Simulation summary

crystal & space group & system & functional & remark & result \\
\hline
BNH5Cl & Cmc2_1 & - & DFT-LDA & - & calculated smallest direct gap 5.480 eV \\
C3H9ISn & P2_1/m & at 4.5 GPa & HSE06+D3(BJ) & doubtful: the cell isn't fully relaxed & calculated smallest direct gap 4.457 eV \\
KMgBiBr6 & P312 & at 3 GPa & hybrid DFT (HSE06) & - & calculated smallest direct gap 4.266 eV; hole mass (harmonic mean over directions) 2.251 m_e \\
ordered Ga0.4Al0.6As & C2 & - & DFT (PBEsol) & - & calculated smallest direct gap 1.313 eV \\
aluminum selenide (AlSe) & R3m & - & RS-DDH & - & calculated smallest direct gap 3.055 eV \\
Au2SiTe3 & Cmc2_1 & - & r2SCAN+D3(BJ) & - & calculated smallest direct gap 1.227 eV \\
CS2 & Pbcn & at 1.5 GPa & r2SCAN+D3(BJ) & - & calculated smallest direct gap 2.846 eV \\
scandium aluminum gallium nitride (Sc3Al2GaN6) & P3m1 & - & hybrid DFT (HSE06) & - & calculated smallest direct gap 3.990 eV \\
(100) SrYSe2F surface & P4/nmm & 8.1 Å film & HISS & - & calculated smallest direct gap 1.800 eV \\
cesium silver titanium sulfide (Cs2Ag2TiS4) & C222 & - & HSE12s+SOC & - & calculated smallest direct gap 3.241 eV; hole mass (harmonic mean over directions) 0.820 m_e; shear modulus (Hill average) 9.96 GPa; Young's modulus (Hill average) 25.98 GPa; Poisson's ratio (Hill average) 0.305; longitudinal speed of sound in a polycrystal 2.908 km/s \\
Ag3NbSeTe3 & R3m & - & DD-RSH-CAM & - & calculated smallest direct gap 2.325 eV \\
IrTeF & P3m1 & - & DD-PBE0 & - & calculated smallest direct gap 2.077 eV \\